Q: What does HSE06 + SOC give for electrons in K2LiVO4 (#12) (remark: The electrons are so heavy that they may hop rather than move in bands, which the calculation assumes)?
A: The maximum PF/τ at 300 K is 7.9 ×10¹⁰ W/(m K² s), the maximum PF/τ at 600 K is 8.2 ×10¹⁰ W/(m K² s) and the maximum PF/τ at 900 K is 7.2 ×10¹⁰ W/(m K² s).

Q: What does r²SCAN + SOC give for electrons in Sc3SnB (#221) (remark: The undoped crystal's own electrons and holes change the coefficient by 10 μV/K or more up to 10²¹ per cm³ at 300 K, up to 10²¹ at 600 K and up to 10²¹ at 900 K, and the second set's often at heavier doping and lower temperature too. Those values, of which some even have their sign reversed, hang on the overlap, and on giving electrons and holes the same relaxation time. r2SCAN can close a real gap. HSE06 gives these bands no gap)?
A: The maximum PF/τ at 300 K is 1.1 ×10¹⁰ W/(m K² s), the maximum PF/τ at 600 K is 0.64 ×10¹⁰ W/(m K² s) and the maximum PF/τ at 900 K is 0.35 ×10¹⁰ W/(m K² s).

Q: What does HSE06 + SOC give for holes in SrSbSe2F (P4/nmm)?
A: The maximum PF/τ at 300 K is 9.4 ×10¹⁰ W/(m K² s), the maximum PF/τ at 600 K is 17 ×10¹⁰ W/(m K² s) and the maximum PF/τ at 900 K is 44 ×10¹⁰ W/(m K² s).

Task: estimate the HSE06 + SOC result for holes in Li2HfO3 (C2/c).
Answer: maximum PF/τ at 300 K 16 ×10¹⁰ W/(m K² s), maximum PF/τ at 600 K 37 ×10¹⁰ W/(m K² s) and maximum PF/τ at 900 K 47 ×10¹⁰ W/(m K² s)